Calculated properties

| compound | symmetry | system | method | result |
|---|---|---|---|---|
| Sn2CeBa3O9 | P-3m1 | - | DFT (r2SCAN) | n-type DOS effective mass 40 mₑ; effective conduction band density of states (300 K) 6.4e+21 cm⁻³; ΔE to next CB 0.16 eV; hole effective mass 3.1 mₑ; hole density-of-states effective mass 9.4 mₑ; NV (300 K) 7.2e+20 cm⁻³ |
| PdCoGe2 | Pmc2_1 | 1/1 SL | v2-sregTM | mean density of states in a window of roughly ±0.4 eV centred on EF 0.344 states/eV per atom |